Calculated properties

At the r2SCAN level, Ni2 P1 Si1 (space group Pmmn) shows a cell volume V of 98.96 Å³ and a number of formula units Z of 2.

At the PBE level, ordered Sn₀.₂Ge₀.₄Si₀.₄ (space group R3m) shows a cell volume V (hexagonal axes) of 739.7 Å³ and a number of atoms in the cell of 30.

At the PET-OMAD-S (machine-learned potential) level, Mo1 Si6 Ta2 (space group C222) shows a cell volume V (Z = 2) of 251.3 Å³ and a volume per atom of 13.96 Å³.

According to WC, Al1 In1 La2 O6 (space group R3̄) has a cell volume V (hexagonal axes) of 370.7 Å³ and a number of formula units Z of 3.

According to r2SCAN-L, Cd1 S2 Se3 Zn4 (space group R3m) has a cell volume V (hexagonal axes) of 681.6 Å³, a number of formula units Z of 3 and a volume per atom of 22.72 Å³.

At the PBE+D3(BJ) level, MgZnCl4 (space group C2/m) shows a cell volume V of 259.6 Å³ and a number of formula units Z of 2.

According to r2SCAN, Mn4 S3 Se1 (space group Imm2) has a cell volume V of 283.2 Å³, a number of formula units Z of 2 and a volume per atom of 17.70 Å³.

At the r2SCAN level, As1 F1 Ni1 (space group P2/m) shows a cell volume V (Z = 2) of 85.62 Å³ and a volume per atom of 14.27 Å³.

At the r2SCAN level, ordered Hf₀.₂₅Zr₀.₇₅As (space group P3m1) shows a cell volume V (8 atoms) of 162.5 Å³.

According to r2SCAN+rVV10, BaPbCoGe2 (space group I4mm) has a cell volume V of 221.7 Å³ and a number of formula units Z of 2.

At the r2SCAN level, B1 TaC shows a cell volume V (Z = 4) of 88.89 Å³.

At the CHGNet 0.3.0 (machine-learned potential) level, stannite Cu₂ZnSnS₄ shows a cell volume V (16 atoms) of 326.1 Å³.

According to MACE-MPA-0 (machine-learned potential), ordered Hf₀.₅Zr₀.₅Se₂ (space group I4̄m2) has a cell volume V of 329.8 Å³ and a number of atoms in the cell of 12.

According to PBE+D3, zinc blende AlAs (space group F4̄3m) has a cell volume V of 185.0 Å³ and a number of atoms in the cell of 8.

At the rSCAN level, Nb1 P3 Ta2 (space group P3̄m1) shows a cell volume V (6 atoms) of 96.91 Å³.

According to r2SCAN, Be1 F1 O4 P1 Ra1 (space group Cc) has a cell volume V of 417.0 Å³ and a number of formula units Z of 4.

At the r2SCAN+D3(BJ) level, ordered Si₀.₅Ge₀.₅SSe (space group P2₁) shows a cell volume V (12 atoms) of 307.1 Å³.

According to PBEsol, Sc4 Y1 (space group I4/m) has a cell volume V (Z = 2) of 249.5 Å³ and a volume per atom of 24.95 Å³.

At the r2SCAN+D3(BJ) level, S3 Se3 Sn1 W2 (space group Cm) shows a cell volume V (Z = 2) of 377.9 Å³ and a volume per atom of 21.00 Å³.

At the vdW-DF3-opt2 level, Br6 Rb2 Sn1 (space group C2/m) shows a cell volume V of 595.1 Å³ and a number of atoms in the cell of 18.

According to r2SCAN+rVV10, Br8 Li1 Pu3 (space group R3̄m) has a cell volume V (hexagonal axes, Z = 3) of 1167 Å³.

According to PBE, As7 Ni12 Tm2 (space group P6̄) has a cell volume V of 287.7 Å³ and a number of formula units Z of 1.

According to r2SCAN+rVV10, Hf2 Pt1 Se2 (space group I4/mmm) has a cell volume V (10 atoms) of 201.1 Å³ and a volume per atom of 20.11 Å³.

According to LDA, In2 Pb5 (space group R3̄m) has a cell volume V (hexagonal axes) of 600.0 Å³ and a number of atoms in the cell of 21.